Calculated properties

Compound, Symmetry, Method, Result
monoclinic Ga2O3, -, GFN1-xTB (tight binding), cell volume V 223.7 Å³; number of formula units Z 4
K3Ce3SnSe8, R-3m, r²SCAN+rVV10, "cell volume V (hexagonal axes, Z = 3) 1439 Å³"
ScNiAuIn intermetallic, "F-43m, #216", DFT (r2SCAN), cell volume V (Z = 4) 275.0 Å³; volume per atom 17.19 Å³
ScZn3 intermetallic, "P63/mmc, #194", DFT (PBEsol), cell volume V (8 atoms) 125.7 Å³
Pb2Si3Ge5, R3m, DFT (r2SCAN), "cell volume V (hexagonal axes, 30 atoms) 754.7 Å³"
nickel germanide (Ni4Ge), "P-1, #2", DFT (r2SCAN), cell volume V 109.6 Å³; number of atoms in the cell 10
barium cadmium sulfide (Ba2CdS3), "Pnma, #62", r²SCAN+rVV10, cell volume V (Z = 4) 674.0 Å³
Mn2Pd2ZnAl, P4/mmm, DFT (r2SCAN), cell volume V 87.36 Å³; number of formula units Z 1
cesium bismuth manganese chloride (CsBiMnCl6), "P312, #149", r²SCAN+U+rVV10, cell volume V (Z = 1) 308.3 Å³; volume per atom 34.26 Å³
La2Rh3PtGa4 intermetallic, "P-4m2, #115", DFT (r2SCAN), cell volume V 189.2 Å³; number of formula units Z 1; volume per atom 18.92 Å³
TaNbCN, P-6, PET-OMat-S (machine-learned potential), cell volume V 143.7 Å³; number of atoms in the cell 12
strontium manganese oxide (Sr3MnO), "Pm-3m, #221", vdW-DF2, cell volume V 146.9 Å³; number of formula units Z 1